Al2As3K3 [P2_1/m, no. 11] by r2SCAN+rVV10 -> CBM effective mass 0.38 mₑ
Mg4SSe2Te [P-4m2, no. 115], point defect Al_Mg, 2g position, fractional coordinates 0, 0.5, 0.15, growth environment where the defect forms most readily by r2SCAN+rVV10 with HSE06 band edges (remark: further charges may be stable) -> defect formation energy at mid-gap 0.05 eV
Fe2IrTa [P4/mmm, no. 123] by DFT (r2SCAN) -> Fermi-level DOS including spin-orbit effects 0.62 per eV per atom, cohesive energy with SOC 6.01 eV/atom
CoMnSi2 [P2_1, no. 4] by DFT (r2SCAN) -> formation energy from the elements -0.36 eV/atom
LaCuSi3 [Cmmm] by DFT (r2SCAN) -> unscreened Drude plasma energy 3.94 eV, minimum unscreened plasma energy over polarizations 2.23 eV, lowest volume plasmon energy Ep 15.17 eV, plasmonic FOM (−Re ε/Im ε) at 633 nm 0.13, solar absorptance of an opaque sample 41 %, daylight transmittance of a 10 nm film 26 %
Ta2P [Pnnm], (010) surface, ending in Ta over TaP by DFT (r2SCAN) -> Δz of surface Ta (positive away from the slab center) -0.31 Å
Bi(0001) on ZnO(11−20) (wurtzite structure) by r2SCAN+rVV10 with HSE06 band edges -> electron barrier height 0.195 eV
InIr4SnZn2 [P4/mmm, no. 123] by DFT (r2SCAN) -> plasma frequency ωp 5.29 eV, root mean square (RMS) electron velocity on the Fermi surface 9.97 ×10⁵ m/s, bulk resistivity × electron mean free path 19.1 ×10⁻¹⁶ Ω m², minimum plasma frequency 5.28 eV, max. plasma freq. 5.29 eV, ρ × λ (best axis) 19.1 ×10⁻¹⁶ Ω m²